Calculated properties

Compound & Space group & Method & Hole self-trapping energy [eV] & Depth of the self-trapped hole's level [eV] \\
\hline
Cs$_{3}$K$_{9}$B$_{24}$O$_{40}$Br$_{4}$ & #8 & r2SCAN & 0.57 & 2.06 \\
zinc selenate (ZnSeO$_{4}$) & #62 & r²SCAN+rVV10 & 0.53 & 1.85 \\